Computed values

Calculations on Ca<sub>2</sub>MgGe<sub>2</sub> in C2/m with r²SCAN yield a cell volume (Z = 4) of 480.0 Å³ and a volume per atom of 24.00 Å³.
Calculations on CdBeS<sub>2</sub> in I-42d with r2SCAN+rVV10 yield a unit cell volume of 301.4 Å³, a number of formula units Z of 4 and a volume per atom of 18.84 Å³.
Calculations on lithium indium oxide in P2 with r²SCAN yield a unit cell volume of 868.8 Å³ and a number of atoms in the cell of 80.
With r²SCAN, we obtain for lanthanum nickel carbide in Amm2 a conventional cell volume of 111.3 Å³ and a number of formula units Z of 2.
With r²SCAN, we obtain for KRh<sub>4</sub>S<sub>8</sub> in C2/m a volume of the conventional unit cell (Z = 2) of 473.7 Å³.
With r²SCAN, we obtain for Sb<sub>4</sub>Ta<sub>2</sub>O<sub>11</sub> in P-1 a unit cell volume (34 atoms) of 499.1 Å³ and a volume per atom of 14.68 Å³.
With PBEsol, we obtain for chromium metal in Im-3m (remark: doubtful) a volume of the unit cell of 22.38 Å³, a number of atoms in the cell of 2 and a volume per atom of 11.19 Å³.
With r²SCAN, we obtain for Y<sub>3</sub>PS<sub>3</sub> in I4<sub>1</sub>32 a unit-cell volume (56 atoms) of 1411 Å³ and a volume per atom of 25.20 Å³.
With optB88-vdW, we obtain for AlGaN<sub>2</sub> in R-3m a cell volume V (hexagonal axes) of 109.6 Å³ and a number of formula units Z of 3.
With CHGNet 0.3.0 (machine-learned potential), we obtain for kesterite copper magnesium tin sulfide a unit-cell volume of 335.4 Å³, a number of formula units Z of 2 and a volume per atom of 20.96 Å³.
Calculations on TaMo2SbS6 in C2/m with optB86b-vdW yield a unit cell volume of 794.0 Å³ and a number of atoms in the cell of 40.
Calculations on Hf<sub>3</sub>AuAl<sub>3</sub>Si<sub>2</sub> in P-62m with MACE-MPA-0 (machine-learned potential) yield a unit cell volume (Z = 1) of 153.6 Å³ and a volume per atom of 17.06 Å³.